According to RPBE, hexagonal CoNb₃S₆(0001) surface in P6₃22 (remark: on (0001), next to Co) has a DFT-RPBE CO₂ dissociation barrier relative to the adsorbed molecule of 1.90 eV, a dissociative adsorption barrier of gas-phase CO₂ (RPBE) of 1.75 eV, a RPBE energy of CO₂ fragments coadsorbed on neighboring sites of 1.53 eV and a RPBE energy of the CO₂ dissociation transition state relative to the gas-phase molecule and clean surface of 1.75 eV.